LaZnGa$_{2}$Al (I$\bar{4}$m2, #119)
functional: r2SCAN
energy above the convex hull: 0.0 meV/atom
atomisation energy per atom: 3.51 eV/atom
D(E$_{F}$): 0.29 per eV per atom
unenhanced Sommerfeld coefficient γ: 3.45 mJ/(mol K²)
mass density: 6.20 g/cm^3

Y$_{2}$FeIr$_{4}$Si$_{3}$ (P$\bar{4}$m2, #115)
functional: r2SCAN
energy above the convex hull: 6 meV/atom
atomisation energy per atom: 6.57 eV/atom
D(E$_{F}$): 0.43 per eV per atom
unenhanced Sommerfeld coefficient γ: 10.2 mJ/(mol K²)
mass density: 10.87 g/cm^3
E$_{form}$ (SOC): -1.016 eV/atom

Cu (Fm$\bar{3}$m, #225)
functional: r2SCAN
C$_{v}$(50 K): 5.7 J/(mol K)
C$_{v}$(100 K): 15.3 J/(mol K)
C$_{v}$(200 K): 21.8 J/(mol K)
C$_{v}$(298 K): 23.5 J/(mol K)
C$_{v}$(600 K): 24.6 J/(mol K)
C$_{v}$(1000 K): 24.8 J/(mol K)
measured: heat capacity = 24.3 J/(mol K) (293 K)

V$_{2}$Pt (Fmmm, #69), (001) facet, t$_{film}$ = 5.9 Å
functional: PBEsol+DMFT
electronic specific heat coefficient: 20.283 mJ/(mol K²)

MoAu3P2 (Pm)
functional: PET-MAD, harmonic, at constant volume, on a structure that the potential relaxed and DFT didn't
harmonic vibrational heat capacity at T = 298 K using a machine-learning force field (MLFF): 137.4 J/(mol K)

La2GaSbO7 (Imma)
functional: r2SCAN
C$_{v}$(50 K): 34 J/(mol K)
C$_{v}$(100 K): 92 J/(mol K)
C$_{v}$(200 K): 176 J/(mol K)
C$_{v}$(298 K): 218 J/(mol K)
C$_{v}$(600 K): 257 J/(mol K)
C$_{v}$(1000 K): 268 J/(mol K)

VCr$_{4}$Al, film with its surfaces parallel to the (101) planes, approximately 8 Å thick
functional: PBEsol+DMFT
electronic specific heat coefficient: 22.680 mJ/(mol K²)

Hf2TiC3 (P-3m1)
functional: r2SCAN
lattice vibrational entropy at 50 K: 4.8 J/(mol K)
lattice vibrational entropy at 100 K: 23.4 J/(mol K)
lattice vibrational entropy at 200 K: 66.6 J/(mol K)
lattice vibrational entropy at 298 K: 106.2 J/(mol K)
lattice vibrational entropy at 600 K: 193.8 J/(mol K)
lattice vibrational entropy at 1000 K: 266.4 J/(mol K)

Ru$_{4}$ZnP$_{2}$ (Pnma, #62)
functional: r2SCAN
energy above the convex hull: 0.0 meV/atom
atomisation energy per atom: 5.23 eV/atom
D(E$_{F}$): 0.17 per eV per atom
unenhanced Sommerfeld coefficient γ: 2.80 mJ/(mol K²)
mass density: 9.47 g/cm^3

Rh$_{2}$Si (Pnma, #62)
functional: r2SCAN
C$_{v}$(50 K): 14.4 J/(mol K)
C$_{v}$(100 K): 38.4 J/(mol K)
C$_{v}$(200 K): 60.6 J/(mol K)
C$_{v}$(298 K): 67.8 J/(mol K)
C$_{v}$(600 K): 72.9 J/(mol K)
C$_{v}$(1000 K): 74.1 J/(mol K)

NbS (P4/nmm)
functional: PBEsol+DMFT
electronic specific heat coefficient: 3.464 mJ/(mol K²)

CaYRh$_{2}$ (Fm$\bar{3}$m, #225)
functional: r2SCAN
energy above the convex hull: 33 meV/atom
atomisation energy per atom: 4.88 eV/atom
D(E$_{F}$): 0.35 per eV per atom
unenhanced Sommerfeld coefficient γ: 3.28 mJ/(mol K²)
mass density: 7.09 g/cm^3

Mo$_{2}$Mn$_{4}$Al$_{3}$C$_{3}$ (C2/c, #15)
functional: r2SCAN
energy above the convex hull: 67 meV/atom
atomisation energy per atom: 4.98 eV/atom
D(E$_{F}$): 0.52 per eV per atom
unenhanced Sommerfeld coefficient γ: 14.8 mJ/(mol K²)
mass density: 6.14 g/cm^3

amorphous SiN:H (50 at.% Si, 35 at.% N and 15 at.% H, 2.273 g/cm3)
functional: r²SCAN+rVV10
remark: a learned potential made the glass
lattice vibrational entropy at 300 K: 1.48 k_B per atom
zero-point vibrational energy (ZPVE): 114 meV/atom

Co$_{2}$Pb$_{5}$ (R$\bar{3}$m, #166)
functional: PBEsol+DMFT
electronic specific heat coefficient: 14.091 mJ/(mol K²)

Li2Ag6Al (P42/mnm)
functional: r²SCAN, harmonic
ratio of upper to lower edge energy of the lowest-energy phonon gap with the r2SCAN meta-GGA (taken as 1 if gapless): 1.36
r2SCAN zero-point vibrational energy: 30.0 meV/atom
r2SCAN vibrational entropy at 298 K: 331.2 J/(mol K)